{"formula": "Rb4Li2BiSb", "sg": "Amm2", "case": "+3% uniaxial strain along [001], other dimensions held", "xc": "HSE12", "lowest Γ-point phonon frequency excluding acoustic modes (imaginary reported as negative) [cm⁻¹]": 40.60}
{"formula": "amorphous In59Si29Sn12 oxide", "xc": "r²SCAN with HSE06's shift", "remark": "a learned potential made the glass", "refractive index (633 nm)": 1.895}
{"formula": "AlO₆TeY", "sg": "P3̄1c", "case": "vacant oxygen site (Va_O)", "xc": "r²SCAN with HSE06 band edges", "remark": "further charges may be stable", "full width at half maximum of the emission band at 300 K for electron capture at charge +1 [eV]": 0.75}
{"formula": "Ga₃La₂Pt₅", "sg": "Ibam", "xc": "r²SCAN", "EFG tensor eigenvalue Vzz for La [×10²¹ V/m²]": 6.78, "EFG asymmetry parameter η at the La site": 0.41, "magnitude of the La quadrupole coupling constant [MHz]": 33.8, "highest La NQR frequency [MHz]": 7.11}
{"formula": "La₂O₇Rh₂", "sg": "Fd3̄m", "xc": "r²SCAN", "volume scaling exponent of the magnetic moment": 0.06, "inverse volume compressibility [GPa]": 189}
{"formula": "Cu₂HgS₃SnTe", "sg": "Cm", "xc": "r²SCAN", "density of states at the Fermi level with spin-orbit coupling [per eV per atom]": 0.002}
{"formula": "BaCa2(CO3)2F2", "sg": "Cmcm", "case": "Nd on Ca's site", "xc": "r²SCAN with HSE06 band edges", "remark": "4f levels left out", "(+1/−1) charge transition level above the VBM [eV]": 4.69, "(+1/−1) charge transition level below the CBM [eV]": 2.08}
{"formula": "melt-quenched amorphous Hf₀.₈₅Mg₀.₁La₀.₀₅O₁.₈₇₅", "xc": "r²SCAN+rVV10", "remark": "a learned potential made the glass; this method failed its lab check; its conductivities tend to be low", "harmonic (Allen-Feldman) thermal conductivity at 600 K [W/m-K]": 0.992}
{"formula": "I4/mcm Ni2B(101) on Fm-3m PtSn2(111)", "xc": "r²SCAN+rVV10", "work of separation [J m-2]": 2.52, "minimum interfacial distance [angstrom]": 2.39, "junction contact potential [eV]": 0.68}
{"formula": "H₆MnNaRb₂", "sg": "P3̄m1", "case": "(112̄0) slab, 11.9 Å thick layer", "xc": "rev-vdW-DF2", "total magnetic moment per atom [μ_B/atom]": 0.2}
{"formula": "AlAs₃Ga₃P", "sg": "Amm2", "case": "-0.75% equibiaxial strain in (001)", "xc": "HSE", "lowest Γ-point phonon frequency excluding acoustic modes (imaginary reported as negative) [cm⁻¹]": 64.26}
{"formula": "ZrRu2", "sg": "P63/mmc", "xc": "r²SCAN", "width of the photon-energy range with hyperbolic dispersion [eV]": 0.00, "interband ε2 averaged over 800–2500 nm": 71}
{"formula": "F₁₂Hg₃MgRb₂", "sg": "R3̄m", "xc": "r²SCAN", "magnetisation μ0M [T]": 0.069, "DOS spin polarization at EF [%]": -100}
{"formula": "Bi₂OSr₄", "sg": "I4/mmm", "xc": "HSE", "theoretical band gap [eV]": 1.4}
{"formula": "CoCuTiW", "sg": "Pmmm", "case": "uniaxial strain ∥ [001]: -1%", "xc": "HSE", "theoretical band gap [eV]": 0.0}
{"formula": "MnO₈Sb₂Sn", "sg": "Cmmm", "case": "neutral tin on the antimony site (Sn_Sb), 24-atom cell, μi = μi(pure element)", "xc": "r²SCAN-L", "remark": "not the ground state; doubtful: it includes the strain energy of another functional's geometry", "formation energy E_f [eV]": -1.4}
{"formula": "Gd₂OSe₂", "sg": "Pnma", "case": "(101) slab, terminated by Se (out of GdSe₂), with GdSe (out of GdSe₂) and GdSe beneath", "xc": "r²SCAN", "E_surf [J m-2]": 0.6}
{"formula": "MnPd₄Sc₅", "sg": "P4/mmm", "xc": "SevenNet-l3i5 (machine-learned potential)", "mean atomic volume [Å³/atom]": 18}
{"formula": "MgN₂₇Sc₁₈Y₈", "sg": "P3̄m1", "xc": "r²SCANh", "density [g/cc]": 4.81, "energy above the lowest-energy combination of other phases [meV/atom]": 71}
{"formula": "Sr2LaSbO6", "sg": "P21/c", "xc": "r²SCAN+U, at the ground state's structure", "estimated depth of the Ce³⁺ 5d level below the conduction band edge [eV]": 0.06}
{"formula": "MoNiP₂", "sg": "P6₃/mmc", "xc": "r²SCAN", "total magnetic moment per atom [μ_B/atom]": 0.0}
{"formula": "BrGd₃O₈Si₂", "sg": "Ima2", "xc": "r²SCAN", "formation enthalpy [eV/atom]": -3.4}
{"formula": "O₄SiSr₂", "sg": "Fddd", "measured": "O4SiSr2 (phase not stated): formation enthalpy -549.99 kcal/mol (298 K)", "xc": "GGA-PBEsol", "formation enthalpy [eV/atom]": -3.1}
{"formula": "RbTe₂Y", "sg": "R3̄m", "xc": "r²SCAN+rVV10", "density [g/cc]": 4.85, "energy above the lowest-energy combination of other phases [meV/atom]": -140, "cohesive energy Ec [eV/atom]": 4.21}
{"formula": "Mo2C on GaN(000-1)", "xc": "r²SCAN with HSE06 band edges", "remark": "this method failed its lab check", "n-type Schottky barrier height [eV]": 1.17, "p-type Schottky barrier height [eV]": 1.98}
{"formula": "La3Sc2Ge3", "sg": "P63/mcm", "xc": "r²SCAN", "occupation n_5d per La atom": 2.2, "occupied La 5d band centre relative to EF [eV]": -1.87, "occupation n_4f per La atom": 0.1, "occupied La 4f band centre relative to EF [eV]": -1.39, "occupation n_3d per Sc atom": 1.7, "occupied Sc 3d band centre relative to EF [eV]": -1.35}
{"formula": "LaNbSn₃", "sg": "P6₃/mmc", "xc": "r²SCAN", "La-5d N(EF) per eV per La atom": 0.25, "La-4f N(EF) per eV per La atom": 0.10, "Nb-4d N(EF) per eV per Nb atom": 0.79, "Sn-5s N(EF) per eV per Sn atom": 0.013, "Sn-5p N(EF) per eV per Sn atom": 0.14}
{"formula": "C₂₂H₁₆Cl₂CuN₈O₈", "sg": "P1̄", "xc": "r²SCAN+rVV10", "average Bader charge of Cu [e]": 1.18, "average Bader charge of C [e]": 0.31, "average Bader charge of O [e]": -1.06, "average Bader charge of N [e]": -1.02, "average Bader charge of H [e]": 0.12, "average Bader charge of Cl [e]": 3.30}
{"formula": "chalcopyrite Sb₂SnZn", "case": "at 600 kelvin", "xc": "r²SCAN+rVV10", "Λ_median of heat-carrying phonons [nm]": 74, "median velocity of the phonons responsible for heat conduction [km/s]": 2.0, "median phonon scattering time for heat-carrying modes [ps]": 34}
{"formula": "Cr₄ScTi", "sg": "I4̄m2", "xc": "r²SCAN", "remark": "With all its spins parallel, the crystal lies 63 meV per spin above this order in r2SCAN, which is far less than in the model. So its spins don't follow the model, and none of these values can be relied on", "Curie–Weiss θ [K]": -2790}
{"formula": "AlC₂Ta₃", "sg": "P6₃/mmc", "case": "positive charge carriers (holes)", "xc": "r²SCAN+SOC", "remark": "The undoped crystal's own electrons and holes change the coefficient by 10 μV/K or more up to 10²⁰ per cm³ at 300 K, up to 10²¹ at 600 K and up to 10²¹ at 900 K, and the second set's often at heavier doping and lower temperature too. Those values, of which some even have their sign reversed, hang on the overlap, and on giving electrons and holes the same relaxation time. r2SCAN can close a real gap. HSE06 gives these bands no gap", "thermopower at 900 K for a doping level of 1e+18 cm⁻³ [μV K⁻¹]": -14, "thermopower at 900 K for a doping level of 1e+19 cm⁻³ [μV K⁻¹]": -13, "thermopower at 900 K for a doping level of 1e+21 cm⁻³ [μV K⁻¹]": 66}
{"formula": "K₂Mo₃O₁₂Th", "sg": "C2/c", "xc": "HSE", "theoretical direct band gap [eV]": 5.06, "theoretical fundamental gap including spin–orbit effects [eV]": 5.04, "theoretical direct gap Eg,dir with spin-orbit coupling included [eV]": 5.06}